Q: What does DFT (r2SCAN) give for SrCeGa4 (P6/mmm)?
A: The volume of the unit cell (Z = 1) is 145.5 Å³.

Task: estimate the r²SCAN+rVV10 result for ZnOHF (R3m, No. 160).
Answer: volume of the conventional unit cell (hexagonal axes) 119.6 Å³, number of atoms in the cell 12 and volume per atom 9.970 Å³

Q: What does DFT (r2SCAN) give for KPbCO₃F (P6̄m2, No. 187)?
A: The volume of the unit cell (7 atoms) is 117.0 Å³.

Task: estimate the DFT (r2SCAN) result for PtCoFe (I4mm, No. 107).
Answer: unit cell volume (Z = 2) 77.58 Å³